Simulation summary

Rb2Ni3S4 (Fmmm, #69) / r²SCAN / EFG tensor eigenvalue Vzz for Rb: -3.25 ×10²¹ V/m² / quadrupole asymmetry parameter for rubidium: 0.15 / magnitude of the Rb quadrupole coupling constant: 10.5 MHz / highest nuclear quadrupole resonance frequency of rubidium: 5.26 MHz / EFG tensor eigenvalue Vzz for S: -2.12 ×10²¹ V/m² / quadrupole asymmetry parameter for sulfur: 0.23
NaCoRuCl6 (C2, #5) / r2SCAN+U / EFG tensor eigenvalue Vzz for Na: -0.30 ×10²¹ V/m² / quadrupole asymmetry parameter for sodium: 0.06 / magnitude of the Na quadrupole coupling constant: 0.757 MHz / highest nuclear quadrupole resonance frequency of sodium: 0.379 MHz / EFG tensor eigenvalue Vzz for Co: 8.08 ×10²¹ V/m² / quadrupole asymmetry parameter for cobalt: 0.10
CrPd3Pt4 (I4/mmm, #139) / r²SCAN / EFG tensor eigenvalue Vzz for Cr: 1.62 ×10²¹ V/m² / quadrupole asymmetry parameter for chromium: 0.00 / magnitude of the Cr quadrupole coupling constant: 5.88 MHz / highest nuclear quadrupole resonance frequency of chromium: 2.94 MHz
Ni8SbP2 (C2/m, #12) / r²SCAN / EFG tensor eigenvalue Vzz for Sb: 11.7 ×10²¹ V/m² / quadrupole asymmetry parameter for antimony: 0.27 / magnitude of the Sb quadrupole coupling constant: 154 MHz / highest nuclear quadrupole resonance frequency of antimony: 45.4 MHz / EFG tensor eigenvalue Vzz for P: -1.65 ×10²¹ V/m² / quadrupole asymmetry parameter for phosphorus: 0.55
C7H15NO4 (P21, #4) / r2SCAN+rVV10 / EFG tensor eigenvalue Vzz for N: 0.31 ×10²¹ V/m² / quadrupole asymmetry parameter for nitrogen: 0.57 / magnitude of the N quadrupole coupling constant: 0.152 MHz / highest nuclear quadrupole resonance frequency of nitrogen: 0.136 MHz
ScPd2Ga2Sn (P-3m1, #164) / r²SCAN / EFG tensor eigenvalue Vzz for Sn: -11.2 ×10²¹ V/m² / quadrupole asymmetry parameter for tin: 0.00
MnP2S6 (R3, #146) / r2SCAN+rVV10 / EFG tensor eigenvalue Vzz for Mn: -0.66 ×10²¹ V/m² / quadrupole asymmetry parameter for manganese: 0.00 / magnitude of the Mn quadrupole coupling constant: 5.26 MHz / highest nuclear quadrupole resonance frequency of manganese: 1.58 MHz
Li2CaPuCl8 (P-1, #2) / r2SCAN+U / EFG tensor eigenvalue Vzz for Li: 0.075 ×10²¹ V/m² / quadrupole asymmetry parameter for lithium: 0.28 / magnitude of the Li quadrupole coupling constant: 0.073 MHz / highest nuclear quadrupole resonance frequency of lithium: 0.037 MHz / EFG tensor eigenvalue Vzz for Ca: -2.69 ×10²¹ V/m² / quadrupole asymmetry parameter for calcium: 0.86
Rb2PbIn2O6 (C2/m, #12) / r²SCAN / EFG tensor eigenvalue Vzz for Rb: -10.4 ×10²¹ V/m² / quadrupole asymmetry parameter for rubidium: 0.03 / magnitude of the Rb quadrupole coupling constant: 33.5 MHz / highest nuclear quadrupole resonance frequency of rubidium: 16.7 MHz / EFG tensor eigenvalue Vzz for Pb: 16.7 ×10²¹ V/m² / quadrupole asymmetry parameter for lead: 0.09
CuIn4 (P4/mmm) / r²SCAN / EFG tensor eigenvalue Vzz for Cu: 0.41 ×10²¹ V/m² / quadrupole asymmetry parameter for copper: 0.00 / magnitude of the Cu quadrupole coupling constant: 2.19 MHz / highest nuclear quadrupole resonance frequency of copper: 1.10 MHz / EFG tensor eigenvalue Vzz for In: 8.13 ×10²¹ V/m² / quadrupole asymmetry parameter for indium: 0.37
SnSiSe3 (P21/c) / r2SCAN+rVV10 / EFG tensor eigenvalue Vzz for Sn: -12.4 ×10²¹ V/m² / quadrupole asymmetry parameter for tin: 0.07 / EFG tensor eigenvalue Vzz for Si: 1.15 ×10²¹ V/m² / quadrupole asymmetry parameter for silicon: 0.81
Ag2CuP2O7 (C2/c) / r2SCAN+U / EFG tensor eigenvalue Vzz for Ag: -8.33 ×10²¹ V/m² / quadrupole asymmetry parameter for silver: 0.55 / EFG tensor eigenvalue Vzz for Cu: -10.7 ×10²¹ V/m² / quadrupole asymmetry parameter for copper: 0.03 / magnitude of the Cu quadrupole coupling constant: 57.1 MHz / highest nuclear quadrupole resonance frequency of copper: 28.5 MHz
Pt6Zn5In (Immm, #71) / r²SCAN / EFG tensor eigenvalue Vzz for In: -6.53 ×10²¹ V/m² / quadrupole asymmetry parameter for indium: 0.31 / magnitude of the In quadrupole coupling constant: 122 MHz / highest nuclear quadrupole resonance frequency of indium: 20.2 MHz
RbSrVBr6 (P-31c, #163) / r2SCAN+U+rVV10 / EFG tensor eigenvalue Vzz for Br: 19.4 ×10²¹ V/m² / quadrupole asymmetry parameter for bromine: 0.39 / magnitude of the Br quadrupole coupling constant: 145 MHz / highest nuclear quadrupole resonance frequency of bromine: 74.2 MHz
Ta2V3Ru (R-3m) / r²SCAN / EFG tensor eigenvalue Vzz for Ta: -6.21 ×10²¹ V/m² / quadrupole asymmetry parameter for tantalum: 0.00 / magnitude of the Ta quadrupole coupling constant: 476 MHz / highest nuclear quadrupole resonance frequency of tantalum: 102 MHz / EFG tensor eigenvalue Vzz for V: 1.20 ×10²¹ V/m² / quadrupole asymmetry parameter for vanadium: 0.70
SrCa2SnH2 (Cmcm, #63) / r²SCAN / EFG tensor eigenvalue Vzz for Sr: 4.77 ×10²¹ V/m² / quadrupole asymmetry parameter for strontium: 0.29 / magnitude of the Sr quadrupole coupling constant: 35.2 MHz / highest nuclear quadrupole resonance frequency of strontium: 5.82 MHz / EFG tensor eigenvalue Vzz for Ca: 2.98 ×10²¹ V/m² / quadrupole asymmetry parameter for calcium: 0.22
Ba3YScS6 (R-3c, #167) / r2SCAN+rVV10 / EFG tensor eigenvalue Vzz for Sc: -0.92 ×10²¹ V/m² / quadrupole asymmetry parameter for scandium: 0.00 / magnitude of the Sc quadrupole coupling constant: 4.91 MHz / highest nuclear quadrupole resonance frequency of scandium: 1.05 MHz / EFG tensor eigenvalue Vzz for S: 0.80 ×10²¹ V/m² / quadrupole asymmetry parameter for sulfur: 0.44
SnGeO3 (R-3, #148) / r2SCAN+rVV10 / EFG tensor eigenvalue Vzz for O: -9.33 ×10²¹ V/m² / quadrupole asymmetry parameter for oxygen: 0.10 / magnitude of the O quadrupole coupling constant: 5.77 MHz / highest nuclear quadrupole resonance frequency of oxygen: 1.73 MHz
ScTiAs (P4/nmm, #129) / r²SCAN / EFG tensor eigenvalue Vzz for Sc: -2.52 ×10²¹ V/m² / quadrupole asymmetry parameter for scandium: 0.01 / magnitude of the Sc quadrupole coupling constant: 13.4 MHz / highest nuclear quadrupole resonance frequency of scandium: 2.88 MHz / EFG tensor eigenvalue Vzz for Ti: 1.37 ×10²¹ V/m² / quadrupole asymmetry parameter for titanium: 0.04
YMnSi (P4/nmm, #129) / r²SCAN / EFG tensor eigenvalue Vzz for Y: 0.66 ×10²¹ V/m² / quadrupole asymmetry parameter for yttrium: 0.00 / EFG tensor eigenvalue Vzz for Mn: 0.26 ×10²¹ V/m² / quadrupole asymmetry parameter for manganese: 0.00 / magnitude of the Mn quadrupole coupling constant: 2.08 MHz / highest nuclear quadrupole resonance frequency of manganese: 0.623 MHz
CdTaO3F (P21/m, #11) / r²SCAN / EFG tensor eigenvalue Vzz for F: -5.78 ×10²¹ V/m² / quadrupole asymmetry parameter for fluorine: 0.87
V5Pd (Cmmm) / r²SCAN / EFG tensor eigenvalue Vzz for Pd: 8.63 ×10²¹ V/m² / quadrupole asymmetry parameter for palladium: 0.42 / magnitude of the Pd quadrupole coupling constant: 138 MHz / highest nuclear quadrupole resonance frequency of palladium: 40.0 MHz
RbBaPO4 (Pnma, #62) / r²SCAN / EFG tensor eigenvalue Vzz for Rb: 3.22 ×10²¹ V/m² / quadrupole asymmetry parameter for rubidium: 0.46 / magnitude of the Rb quadrupole coupling constant: 10.4 MHz / highest nuclear quadrupole resonance frequency of rubidium: 5.38 MHz / EFG tensor eigenvalue Vzz for Ba: -7.41 ×10²¹ V/m² / quadrupole asymmetry parameter for barium: 0.53
AuSbO4 (C2/c, #15) / r²SCAN / EFG tensor eigenvalue Vzz for Sb: -27.1 ×10²¹ V/m² / quadrupole asymmetry parameter for antimony: 0.26 / magnitude of the Sb quadrupole coupling constant: 356 MHz / highest nuclear quadrupole resonance frequency of antimony: 106 MHz
C14H14AgClN4O4 (P-1, #2) / r2SCAN+rVV10 / EFG tensor eigenvalue Vzz for Ag: -24.6 ×10²¹ V/m² / quadrupole asymmetry parameter for silver: 0.27 / EFG tensor eigenvalue Vzz for Cl: -0.43 ×10²¹ V/m² / quadrupole asymmetry parameter for chlorine: 0.58 / magnitude of the Cl quadrupole coupling constant: 0.858 MHz / highest nuclear quadrupole resonance frequency of chlorine: 0.452 MHz
C14H15NO5 (P1, #1) / r2SCAN+rVV10 / EFG tensor eigenvalue Vzz for N: -2.73 ×10²¹ V/m² / quadrupole asymmetry parameter for nitrogen: 0.88 / magnitude of the N quadrupole coupling constant: 1.35 MHz / highest nuclear quadrupole resonance frequency of nitrogen: 1.31 MHz
AgPbSF (P4/nmm) / r²SCAN / EFG tensor eigenvalue Vzz for Ag: -1.50 ×10²¹ V/m² / quadrupole asymmetry parameter for silver: 0.00 / EFG tensor eigenvalue Vzz for Pb: 8.40 ×10²¹ V/m² / quadrupole asymmetry parameter for lead: 0.00 / EFG tensor eigenvalue Vzz for S: 2.90 ×10²¹ V/m² / quadrupole asymmetry parameter for sulfur: 0.00
Ni2BiS (I-42d) / r²SCAN / EFG tensor eigenvalue Vzz for Ni: -2.60 ×10²¹ V/m² / quadrupole asymmetry parameter for nickel: 0.59 / magnitude of the Ni quadrupole coupling constant: 10.2 MHz / highest nuclear quadrupole resonance frequency of nickel: 5.37 MHz / EFG tensor eigenvalue Vzz for Bi: -48.4 ×10²¹ V/m² / quadrupole asymmetry parameter for bismuth: 0.00
CsNH2 (P1) / r²SCAN / EFG tensor eigenvalue Vzz for Cs: -5.71 ×10²¹ V/m² / quadrupole asymmetry parameter for cesium: 0.75 / magnitude of the Cs quadrupole coupling constant: 0.474 MHz / highest nuclear quadrupole resonance frequency of cesium: 0.095 MHz / EFG tensor eigenvalue Vzz for N: -7.77 ×10²¹ V/m² / quadrupole asymmetry parameter for nitrogen: 0.77
Sc2Pt6Al15 (Cmcm, #63) / r²SCAN / EFG tensor eigenvalue Vzz for Sc: 0.91 ×10²¹ V/m² / quadrupole asymmetry parameter for scandium: 0.16 / magnitude of the Sc quadrupole coupling constant: 4.87 MHz / highest nuclear quadrupole resonance frequency of scandium: 1.04 MHz
VF4 (Pmna, #53) / r2SCAN+U+rVV10 / EFG tensor eigenvalue Vzz for V: -3.79 ×10²¹ V/m² / quadrupole asymmetry parameter for vanadium: 0.09 / magnitude of the V quadrupole coupling constant: 4.76 MHz / highest nuclear quadrupole resonance frequency of vanadium: 1.02 MHz
Bi4Sb3Te (Pm, #6) / r2SCAN+rVV10 / EFG tensor eigenvalue Vzz for Te: 6.57 ×10²¹ V/m² / quadrupole asymmetry parameter for tellurium: 0.55